Compound	Space group	System	Functional	Result
LaP7	P21/c	Mn on P's site	the study of a defect (r2SCAN, along one configuration coordinate)	defect emission linewidth (FWHM) at room temperature 0.24 eV; Huang-Rhys factor of the defect 7.3
ordered Mg0.25Cd0.75Te	P-43m	germanium substituting for tellurium (Ge_Te)	the study of a defect (r2SCAN+rVV10, along one configuration coordinate)	defect emission linewidth (FWHM) at room temperature 0.32 eV; Huang-Rhys factor of the defect 19.8
ordered CuAlSe1.5S0.5	C2	chromium substituting for aluminum (Cr_Al)	the study of a defect (r2SCAN, along one configuration coordinate)	defect emission linewidth (FWHM) at room temperature 0.19 eV
Mg6NiO8	Fm-3m	Al on Ni's site	the study of a defect (r2SCAN, along one configuration coordinate)	defect emission linewidth (FWHM) at room temperature 0.63 eV; Huang-Rhys factor of the defect 14.3